HfTiSn (P63/mmc) by r2SCAN → root-mean-square band velocity at E_F 2.62 10⁵ m/s
Ti2BBi2 (P63/mmc) by PBE → density 7.76 g/cm^3, energy relative to the most stable decomposition products 106 meV per atom, crystal binding energy relative to isolated atoms 4.71 eV atom⁻¹, density of states at the Fermi energy 0.32 per eV per atom
ZrSi2 (Cmcm) by r2SCAN → magnetization M 0.00 Bohr magnetons per atom
Ta6Zn7 (R-3m) by r2SCAN → density 12.92 g/cm^3, energy relative to the most stable decomposition products -25 meV per atom, crystal binding energy relative to isolated atoms 4.62 eV atom⁻¹, density of states at the Fermi energy 0.33 per eV per atom
PdAu2Bi3 (R-3m) by r2SCAN → E_f -0.09 eV atom⁻¹
TaWN2 (Imm2) by WC (remark: doubtful: it includes the strain energy of another functional's geometry) → E_f -0.83 eV atom⁻¹
Li4SrP2 (R-3m) by r2SCAN+rVV10 → density 2.38 g/cm^3, energy relative to the most stable decomposition products -13 meV per atom, crystal binding energy relative to isolated atoms 3.18 eV atom⁻¹
ordered LiTa0.5Nb0.5O3 (R-3), +2.4% (0001) biaxial strain by PBE → perpendicular strain ε_⊥ along the (0001) normal -1.626 %